Computed values

According to HSE, a neutral missing P atom in AgEuP (P63/mmc) (24-atom host supercell) has a density of states within about 0.4 eV of the Fermi level of 0.177 states/eV per atom, a spin polarisation near the Fermi level of 46.87 %, a net spin moment of the cell of 56.66 μB and a largest spin moment on one atom of 6.972 μB.
At the HSE06 with spin–orbit coupling level, holes in cubic GeTe shows a Seebeck coefficient at 300 K (doping 1e+18 per cm³) of 296 μV/K, a Seebeck coefficient at 300 K (doping 1e+19 per cm³) of 177 μV/K, a Seebeck coefficient at 300 K (doping 1e+20 per cm³) of 118 μV/K and a Seebeck coefficient at 300 K (doping 1e+21 per cm³) of 38 μV/K.
According to r²SCAN, In2RhY5 (Pbam) has a states at the Fermi level per eV per atom of its element (Y 4d) of 0.68, a states at the Fermi level per eV per atom of its element (Rh 4d) of 0.17, a states at the Fermi level per eV per atom of its element (In 5s) of 0.013 and a states at the Fermi level per eV per atom of its element (In 5p) of 0.57.
According to HSE, the Y-H pair (Y_Ca–H_i) in CaF2 (Fm-3m) (remark: Y_Ca–H_i(+2) is lower with its parts further apart) has a binding energy (positive if they attract) (Y_Ca(+1) + H_i(+1) → Y_Ca–H_i(+2)) of -0.60 eV.